Computed values

formula & symmetry & method & magnetic moment [μB/atom] \\
\hline
Np3PbRb4O12 & Im-3m & r2SCAN+U & 0.00 \\